PrYbS$_{3}$ in Cmcm, at 600 K
functional: r²SCAN
remark: metallic, and in good metals electrons carry most of the heat; the lattice part leaves out scattering by electrons, so may be too high
κ$_{lat}$ (a axis): 2.1 W/m-K
κ$_{lat}$ (b axis): 1.1 W/m-K
c-axis phonon thermal conductivity k$_{ph}$: 1.1 W/m-K

MgMn$_{3}$Se$_{4}$ in Pmn2$_{1}$, at 300 K
functional: r²SCAN+rVV10
lattice thermal conductivity: 7.6 W/m-K
lattice thermal conductivity without isotope scattering: 7.8 W/m-K
lattice thermal conductivity of a polycrystal with 100 nm grains: 3.8 W/m-K
phonon thermal diffusivity D$_{ph}$: 4.9 mm²/s
isochoric heat capacity per unit volume: 1.55 MJ/(m³ K)
heat-capacity-weighted phonon–phonon linewidth in per cent of frequency: 1.5

Y$_{2}$Ti$_{2}$O$_{5}$S$_{2}$ in I4/mmm, at 300 K
functional: r²SCAN
lattice thermal conductivity: 7.2 W/m-K
lattice thermal conductivity without isotope scattering: 7.2 W/m-K
lattice thermal conductivity of a polycrystal with 100 nm grains: 5.1 W/m-K
phonon thermal diffusivity D$_{ph}$: 3.2 mm²/s
isochoric heat capacity per unit volume: 2.26 MJ/(m³ K)
heat-capacity-weighted phonon–phonon linewidth in per cent of frequency: 2.8

KCrP$_{2}$S$_{7}$ in C2, at 300 K
functional: r²SCAN
κ$_{lat}$ (a axis): 1.3 W/m-K
κ$_{lat}$ (b axis): 0.67 W/m-K
c-axis phonon thermal conductivity k$_{ph}$: 0.29 W/m-K

AgInGeSe$_{4}$ in I$\bar{4}$, at 600 K
functional: r²SCAN+rVV10
lattice thermal conductivity: 0.77 W/m-K
lattice thermal conductivity without isotope scattering: 0.77 W/m-K
lattice thermal conductivity of a polycrystal with 100 nm grains: 0.59 W/m-K
phonon thermal diffusivity D$_{ph}$: 0.52 mm²/s
isochoric heat capacity per unit volume: 1.50 MJ/(m³ K)
heat-capacity-weighted phonon–phonon linewidth in per cent of frequency: 5.9

Sr$_{3}$Cu$_{2}$O$_{5}$ in Immm, at 600 K
functional: r²SCAN
κ$_{lat}$ (a axis): 2.9 W/m-K
κ$_{lat}$ (b axis): 4.4 W/m-K
c-axis phonon thermal conductivity k$_{ph}$: 3.5 W/m-K

LaTaO$_{4}$ in C2/c, at 600 K
functional: r²SCAN
κ$_{lat}$ (a axis): 2.3 W/m-K
κ$_{lat}$ (b axis): 1.8 W/m-K
c-axis phonon thermal conductivity k$_{ph}$: 2.5 W/m-K

Yb$_{2}$O$_{2}$(CN$_{2}$) in P$\bar{3}$m1, at 600 K
functional: r²SCAN
lattice thermal conductivity: 3.7 W/m-K
lattice thermal conductivity without isotope scattering: 3.7 W/m-K
lattice thermal conductivity of a polycrystal with 100 nm grains: 3.2 W/m-K
phonon thermal diffusivity D$_{ph}$: 1.3 mm²/s
isochoric heat capacity per unit volume: 2.76 MJ/(m³ K)
heat-capacity-weighted phonon–phonon linewidth in per cent of frequency: 5.8